Simulation summary

ordered TaW2.5Mo0.5 (#55)
functional: r²SCAN
Re εr at 633 nm wavelength: -2.9
imaginary part of the dielectric constant at a wavelength of 633 nm: 23

Sc2NbRh5 (#55)
functional: r²SCAN
Re εr at 633 nm wavelength: 1.4
imaginary part of the dielectric constant at a wavelength of 633 nm: 25